DFT results

According to r2SCAN+U+rVV10, W2MoO7 [P2/c] has a volume of the unit cell (40 atoms) of 467.2 Å³ and a volume per atom of 11.68 Å³.
According to DFT-LDA, Ta3CN2 [P-6m2] has a volume of the unit cell of 63.71 Å³ and a number of formula units Z of 1.
At the MACE-MPA-0 (machine-learned potential) level, ZnInAl3 [P-1] shows a volume of the unit cell (10 atoms) of 187.2 Å³.
According to DFT (r2SCAN), SrHgO2 [R-3m] has a volume of the unit cell (hexagonal axes, Z = 3) of 244.9 Å³.
At the WC level, KNbO3 [Pm-3m] shows a volume of the unit cell (5 atoms) of 63.40 Å³.
According to r2SCAN+U, Li2CuNiF6 [P21/c] has a volume of the unit cell of 201.2 Å³ and a number of atoms in the cell of 20.
According to hybrid DFT (HSE06), A15 Nb3Si [Pm-3n] has a volume of the unit cell of 131.1 Å³ and a number of atoms in the cell of 8.
According to DFT (PBEsol), Ni3N [P6322] has a volume of the unit cell (8 atoms) of 76.03 Å³.
According to DFT (PBEsol), SrSnSe2 [Cm] has a volume of the unit cell of 228.9 Å³ and a number of formula units Z of 2.
At the RPBE level, LiZnP [F-43m] shows a volume of the unit cell of 196.6 Å³ and a number of atoms in the cell of 12.
According to DFT (PBEsol), LiAlVP3 [Ama2] has a volume of the unit cell (Z = 4) of 436.9 Å³.
At the r2SCAN+rVV10 level, B2NAs [P-6m2] shows a volume of the unit cell (4 atoms) of 53.97 Å³.
According to DFT (PBE), Sn2GeSi7 [Cm] has a volume of the unit cell of 467.9 Å³, a number of atoms in the cell of 20 and a volume per atom of 23.39 Å³.
According to DFT (PBEsol), TiCo6Ge3Si3 [P6mm] has a volume of the unit cell (Z = 1) of 155.2 Å³.
According to DFT (r2SCAN), Mn2Ge [P63/mmc] has a volume of the unit cell (6 atoms) of 86.52 Å³.
According to hybrid DFT (HSE06), CaNiN [P42/mmc] has a volume of the unit cell of 87.86 Å³ and a number of formula units Z of 2.
According to DFT (PBEsol), LaAu [Pnma] has a volume of the unit cell (8 atoms) of 211.4 Å³ and a volume per atom of 26.42 Å³.
At the mBEEF level, K2S [Fm-3m] shows a volume of the unit cell (Z = 4) of 411.7 Å³.
At the SOGGA11 level, Ca5Bi2O2 [P4/mmm] shows a volume of the unit cell (9 atoms) of 231.5 Å³.
At the DFT (r2SCAN) level, Ru6Al5As [Immm] shows a volume of the unit cell of 318.5 Å³ and a number of atoms in the cell of 24.
According to DFT (PBEsol), ZrNb5N6 [C2/m] has a volume of the unit cell of 257.0 Å³, a number of formula units Z of 2 and a volume per atom of 10.71 Å³.
At the DFT (r2SCAN) level, Y4SeS2 [R-3m] shows a volume of the unit cell (hexagonal axes, Z = 3) of 508.6 Å³.
According to DFT (r2SCAN), ZrIr4Zn2Sn [P4/mmm] has a volume of the unit cell of 123.4 Å³ and a number of formula units Z of 1.
According to DFT (r2SCAN), Rb2In3Re5O20 [I-4] has a volume of the unit cell of 2168 Å³ and a number of atoms in the cell of 120.